First-principles data

NH4LiZnBr4 in Pna21, orthorhombic by r²SCAN, averaged at 300 K, over all directions -> direction-averaged hole mass 4.43 m_e